First-principles data

Ag6TcF12 (space group R-3), (11-20) facet / DFT-r2SCAN / E_vac − EF: 6.30 eV
K3LaY2Te6 (space group C2/m) / DFT-HSE06 / calculated minimum vertical gap between the valence and conduction bands: 2.61 eV / calculated band-gap energy (incl. SOC): 1.75 eV / calculated direct band gap with SOC: 2.47 eV
Pnma LaGaO3(001) on F-43m AlP(110) / r2SCAN+rVV10 with HSE06 band edges / valence band step from AlP to LaGaO3: -3.07 eV / conduction band step from AlP to LaGaO3: 0.167 eV
lanthanum ferroborate (LaFe3(BO3)4) (space group R32) / r2SCAN+U / average on-site force constant of La: 190 N/m / average on-site force constant of Fe: 248 N/m / average on-site force constant of B: 599 N/m / average on-site force constant of O: 325 N/m
Hf4ZnAlC2 (space group P-6m2) / DFT-r2SCAN / Bader volume averaged over Hf sites: 14.1 Å3 / Bader volume averaged over Zn sites: 23.3 Å3 / Bader volume averaged over Al sites: 24.1 Å3 / Bader volume averaged over C sites: 13.8 Å3
CO (space group P213) / DFT-HSE06 / calculated Eg (direct): 7.828 eV
La3AlO6 (space group Cmc21) / DFT-r2SCAN / root-mean-square displacement of La along one axis at 0 K: 0.033 Å / root-mean-square displacement of Al along one axis at 0 K: 0.044 Å / root-mean-square displacement of O along one axis at 0 K: 0.059 Å
Pb4ZnS4Se (space group R3m) / DFT-r2SCAN / electron band mass: 0.28 mₑ
amorphous Ge-Te-In (40 at.% Te and 13 at.% In, balance Ge) / r2SCAN with HSE06's shift (remark: a learned potential made the glass; this method failed a lab check: Tauc gap, between like materials) / calculated Eg (Tauc): 0.250 eV
CdGaBiTe (space group R3m) / DFT-HSE06 / average DOS within approximately ±0.2 eV of the Fermi level: 0.018 states/eV per atom
NASICON-type AgSn2(PO4)3, hole-type charge carriers / r2SCAN + spin-orbit coupling (remark: The holes are so heavy that they may hop rather than move in bands, which the calculation assumes) / thermoelectric power (TEP) at room temperature with doping of 1e+18 per cubic centimetre: 703 μV K⁻¹ / thermoelectric power (TEP) at room temperature with doping of 1e+19 per cubic centimetre: 505 μV K⁻¹ / thermoelectric power (TEP) at room temperature with doping of 1e+20 per cubic centimetre: 308 μV K⁻¹ / thermoelectric power (TEP) at room temperature with doping of 1e+21 per cubic centimetre: 121 μV K⁻¹
YSc2Pt3 (space group P4/mmm) / DFT-r2SCAN / N_4d(EF) of Y in states/(eV·Y atom): 0.61 / N_3d(EF) of Sc in states/(eV·Sc atom): 0.56 / N_5d(EF) of Pt in states/(eV·Pt atom): 0.23
Li4CuBr5 (space group R3m), Cl substituting for Br (site 3 of 5), 1 in 15 / DFT-PBEsol / ΔE_sub: -0.17 eV
YCu2Ni2In (space group Imm2), superlattice with a 1 + 1 repeat / MS-B86bl (remark: doubtful: it includes the strain energy of another functional's geometry) / E_f: -0.32 eV/atom
Sr2BN2I (space group P21/m), (210) facet, 2 N termination above SrN2, from the bulk band edges / DFT-r2SCAN / conduction band minimum below the vacuum level: 1.43 eV
Ba2HOBr (space group P3m1) / r2SCAN + spin-orbit coupling / valence-band spin splitting: 51 meV / conduction-band spin splitting: 1 meV